First-principles data

Q: What does r²SCAN+rVV10 give for cubic V4Ga2C (space group Fd-3m, no. 227)?
A: The DFT (r2SCAN+rVV10) work of adhesion to the ruthenium (0001) surface is 5.07 J m-2.